compound, symmetry, theory, remark, E_form [eV/atom], observed
orthorhombic Al1 Ru6 Si5, "Immm, No. 71", r²SCAN, -, -0.71, -
rhombohedral B2 N2 Ti3, "R3̄m, No. 166", r²SCAN, -, -1.57, -
VSn3, P42/mnm, GGA-PBEsol, -, -0.05, -
rhombohedral Be3 S5 Se2 Zn4, "R3m, No. 160", GGA-PBEsol, -, -0.83, -
orthorhombic B1 W6, "Cmcm, No. 63", r²SCAN, -, -0.10, -
Ni2In-type CaF2, P63/mmc, r²SCAN, -, -4.05, CaF2 (Fm-3m): formation enthalpy -1220 kJ/mol (298 K)
cubic Fe4 Hf1 Ti1, "F4̄3m, No. 216", GGA-PBEsol, doubtful, -0.35, -
BaIr2In5, Immm, r²SCAN, -, -0.43, -
monoclinic Br6 Cr1 Mn2, "C2/m, No. 12", r2SCAN+rVV10, -, -1.35, -
monoclinic Cl4 Cu2 F1 K1, "P2₁/m, No. 11", r²SCAN, -, -1.31, -
tetragonal Nb6 W1, "I4/mmm, No. 139", SevenNet-l3i5 (machine-learned potential), -, -0.02, -
orthorhombic As2 Ba2 Cd1, "Cmc2₁, No. 36", r²SCAN, -, -1.16, -
trigonal Cd1 Cl6 Tl1 Tm1, "P3̄1c, No. 163", r2SCAN+rVV10, -, -1.94, -
cubic H1 K6 Na15 Tl18, "Pm3̄, No. 200", r²SCAN, -, -0.16, -
cubic Mg1 Rh2 S4, "Fd3̄m, No. 227", AM05, doubtful: it includes the strain energy of another functional's geometry, -0.69, -
tetragonal Co1 Ni1 O2, "P4/mmm, No. 123", r2SCAN+U, -, -1.22, -